At the PET-OMAD-S (machine-learned potential) level, La4Sb3P (Pm-3m, #221) shows a cell volume V of 258.5 Å³ and a number of atoms in the cell of 8.
At the r2SCAN meta-GGA level, Pb3O2S (I4/mmm, #139) shows a cell volume V of 298.6 Å³ and a number of formula units Z of 2.
At the r2SCAN meta-GGA level, SrCrRuP2 (I-4m2, #119) shows a cell volume V of 185.2 Å³ and a number of atoms in the cell of 10.
At the r²SCAN+rVV10 level, CdIn2GeN4 (P-42m, #111) shows a cell volume V of 113.4 Å³ and a number of formula units Z of 1.
According to HSEsol, MgCd3Si4P8 (C2, #5) has a cell volume V of 662.1 Å³ and a number of atoms in the cell of 32.
At the DFT (PBEsol) level, Ti (Fm-3m, #225) shows a cell volume V of 66.77 Å³, a number of atoms in the cell of 4 and a volume per atom of 16.69 Å³.
At the DFT-LDA level, β-HgS (F-43m) shows a cell volume V of 198.7 Å³ and a number of atoms in the cell of 8.
According to r²SCAN+D4, C6HO6N3Br2 (C2, #5) has a cell volume V of 503.3 Å³ and a number of formula units Z of 2.
According to r2SCAN meta-GGA, Ca2Ta2C3 (C2/m, #12) has a cell volume V of 213.4 Å³ and a number of atoms in the cell of 14.
At the RPBE level, Li2GeO3 (Cmc21) shows a cell volume V of 276.2 Å³ and a number of formula units Z of 4.
At the r²SCAN+rVV10 level, InNbF5 (Imma, #74) shows a cell volume V of 501.2 Å³ and a number of atoms in the cell of 28.
At the r2SCAN meta-GGA level, YSc3Ru6Ni2 (R3m, #160) shows a cell volume V (hexagonal axes, Z = 3) of 572.9 Å³ and a volume per atom of 15.91 Å³.
According to DFT (PBE), Y4BiSb3 (Pm-3m, #221) has a cell volume V (Z = 1) of 242.4 Å³.
According to r2SCAN meta-GGA, inverse perovskite Sr3SnO has a cell volume V of 136.8 Å³ and a number of atoms in the cell of 5.
At the PET-OMat-S (machine-learned potential) level, MgSn3N (Pm-3m, #221) shows a cell volume V of 112.3 Å³ and a number of formula units Z of 1.
At the r²SCAN+U level, YCrF6 (Fm-3m, #225) shows a cell volume V (32 atoms) of 541.8 Å³.
At the r2SCAN meta-GGA level, Hf3SnO8 (Fmm2, #42) (remark: doubtful: the cell's symmetry or starting geometry may have kept it from a lower structure) shows a cell volume V of 532.9 Å³, a number of formula units Z of 4 and a volume per atom of 11.10 Å³.
At the WC level, CdZn3SSe3 (R3m, #160) shows a cell volume V (hexagonal axes) of 548.2 Å³, a number of atoms in the cell of 24 and a volume per atom of 22.84 Å³.
According to PBE+D3, AlB5Sb6 (P-62m) has a cell volume V (Z = 1) of 293.8 Å³.
At the r2SCAN meta-GGA level, Li2CdSnGe (Imma, #74) shows a cell volume V of 410.0 Å³, a number of formula units Z of 4 and a volume per atom of 20.50 Å³.
At the r2SCAN meta-GGA level, BeSiP2 (Pca21) shows a cell volume V (Z = 8) of 534.1 Å³.
At the HSE06 hybrid DFT level, CaPdGa2Sn (Fmm2, #42) shows a cell volume V (Z = 4) of 424.7 Å³.
According to HSE06 hybrid DFT, Cu2CdSiSTe3 (Cm, #8) has a cell volume V of 413.2 Å³ and a number of atoms in the cell of 16.
At the DFT (PBE) level, TmPdGe (Imm2) shows a cell volume V (12 atoms) of 230.0 Å³.
At the EAM (force field) level, Ti2WAl9 (Fmmm) (remark: doubtful: it relaxed to a cell whose proportions differ from the given one's by over 8%) shows a cell volume V of 807.4 Å³, a number of formula units Z of 4 and a volume per atom of 16.82 Å³.
At the r2SCAN meta-GGA level, Zr5ZnIn3 (P63/mcm) shows a cell volume V of 389.2 Å³ and a number of atoms in the cell of 18.
According to r2SCAN meta-GGA, SrCO3 (C2/c) has a cell volume V of 268.4 Å³ and a number of atoms in the cell of 20.
According to PET-OMat-S (machine-learned potential), AgCuAlInTe4 (I-4, #82) has a cell volume V of 500.3 Å³ and a number of atoms in the cell of 16.
According to r2SCAN meta-GGA, dolomite-type BaB2TiO6 (R-3) has a cell volume V (hexagonal axes) of 363.6 Å³ and a number of formula units Z of 3.
At the PET-OMat-S (machine-learned potential) level, Cd4MgSe2Te3 (Imm2, #44) shows a cell volume V of 665.8 Å³, a number of formula units Z of 2 and a volume per atom of 33.29 Å³.
At the r2SCAN meta-GGA level, In8AlGaP6Sb4 (C2, #5) shows a cell volume V of 1123 Å³ and a number of formula units Z of 2.
At the DFT (PBEsol) level, Cd3InGa2Sb3S3 (Cm) shows a cell volume V (24 atoms) of 662.8 Å³ and a volume per atom of 27.62 Å³.